{"compound": "Mn1 Pa1 S6 Sr2", "space_group": "P21/c, monoclinic", "method": "r²SCAN", "conventional cell volume [Å³]": 474.4, "number of formula units Z": 2}
{"compound": "O6 Ti2 Zr1", "space_group": "Pbcn, orthorhombic", "method": "r²SCAN+U", "conventional cell volume (36 atoms) [Å³]": 380.9}
{"compound": "Ga1 La2 Y2 Zn3", "space_group": "R3m, rhombohedral", "method": "HSE06", "conventional cell volume (hexagonal axes) [Å³]": 604.4, "number of formula units Z": 3}
{"compound": "Au1 Rb1 Te1", "space_group": "P63/mmc, hexagonal", "method": "HSE12s", "conventional cell volume [Å³]": 203.3, "number of atoms in the cell": 6, "volume per atom [Å³]": 33.88}
{"compound": "cubic gallium mononitride", "method": "PBE", "conventional cell volume [Å³]": 94.37, "number of formula units Z": 4, "volume per atom [Å³]": 11.80}
{"compound": "PtS2 (platinum disulphide)", "space_group": "Pnnm, orthorhombic", "method": "revPBE", "conventional cell volume [Å³]": 111.4, "number of formula units Z": 2}
{"compound": "KNaSiF6", "space_group": "R3", "method": "r²SCAN", "conventional cell volume (hexagonal axes, 27 atoms) [Å³]": 372.6, "volume per atom [Å³]": 13.80}
{"compound": "Hg1 Mg1 Se1 Te1", "space_group": "R3m, rhombohedral", "method": "SevenNet-l3i5 (machine-learned potential)", "conventional cell volume (hexagonal axes) [Å³]": 386.9, "number of formula units Z": 3}
{"compound": "Ca1 Cu2 Si1", "space_group": "Pnma, orthorhombic", "method": "r²SCAN", "conventional cell volume [Å³]": 264.5, "number of formula units Z": 4}
{"compound": "Cr2 K3 P3 S12", "space_group": "P21/c, monoclinic", "method": "revPBE", "remark": "it relaxed far from the starting structure", "conventional cell volume (Z = 4) [Å³]": 2539}
{"compound": "As4 Ga1 Sc3", "space_group": "P3m1, trigonal", "method": "MACE-MPA-0 (machine-learned potential)", "remark": "doubtful", "conventional cell volume (Z = 1) [Å³]": 204.3}
{"compound": "Sc4AsP3S8Se8", "space_group": "C2", "method": "PBEsol", "conventional cell volume [Å³]": 1159, "number of atoms in the cell": 48, "volume per atom [Å³]": 24.14}
{"compound": "In1 Pt2 Sc1", "space_group": "P63/mmc, hexagonal", "method": "PET-OMat-S (machine-learned potential)", "conventional cell volume (8 atoms) [Å³]": 153.3, "volume per atom [Å³]": 19.16}
{"compound": "C5H4F2OS2", "space_group": "C2/c, monoclinic", "method": "SevenNet-0+D3(BJ) (machine-learned potential)", "conventional cell volume (Z = 4) [Å³]": 690.6}
{"compound": "YIrGe2", "space_group": "Cmcm", "method": "HSE06", "conventional cell volume [Å³]": 309.4, "number of formula units Z": 4}
{"compound": "Al2 B2 O7 Sr1", "space_group": "R32, rhombohedral", "method": "r²SCAN", "conventional cell volume (hexagonal axes, 36 atoms) [Å³]": 503.0}